{"compound": "In2AlGaO6 (indium aluminum gallium oxide)", "space_group": "#8", "method": "PBEsol", "unit cell volume [Å³]": 245.3, "number of atoms in the cell": 20}
{"compound": "Y3Mg3PtCuGa", "space_group": "#174", "method": "r²SCAN", "unit cell volume (9 atoms) [Å³]": 195.9}